DFT results

With HSEsol, we obtain for Rb<sub>8</sub>Na<sub>16</sub>Sb<sub>8</sub>TeSe<sub>31</sub> [Cm] a volume of the conventional unit cell of 4035 Å³ and a number of formula units Z of 2.
With r2SCAN meta-GGA, we obtain for LaAg<sub>3</sub>AuIn [R3m] a volume of the conventional unit cell (hexagonal axes) of 380.6 Å³, a number of formula units Z of 3 and a volume per atom of 21.14 Å³.